Computed values

With PBEsol, we obtain for a (101)-oriented surface of Y₅Sn₃ (space group I4/mcm) (10.8 Å thick film) a surface formation energy of 1.06 J/m².
With r²SCAN, we obtain for a (114)-oriented surface of BeP₂ (space group I4₁/amd) a surface formation energy of 1.15 J/m².
Calculations on the (101) surface of Tb6Ni2Ga (space group Immm) (no spin) with r²SCAN yield a surface formation energy of 1.11 J/m².
Calculations on a (12-1)-oriented surface of La₃WO₇ (space group P2₁/m) (outermost layer half a layer of O, subsurface O and O) with r²SCAN+U yield a surface formation energy of 0.83 J/m².
Calculations on a (010)-oriented surface of Ga₃Al₂As₄Sb (space group Cm) (8.2 Å thick film) with r²SCAN yield a surface formation energy of 0.70 J/m².
Calculations on a (100)-oriented surface of Th3P4-type Th₃As₄ with r²SCAN+rVV10 (remark: may be polar) yield a surface formation energy of 1.36 J/m².
Calculations on a (001)-oriented surface of W₃GaAl₃Ge₂ (space group C2) (13.3 Å thick film) with PBEsol yield a surface formation energy of 2.15 J/m².
Calculations on a (001)-oriented surface of NaCo₃O₆ (space group Cmcm) with r²SCAN yield a surface formation energy of 0.45 J/m².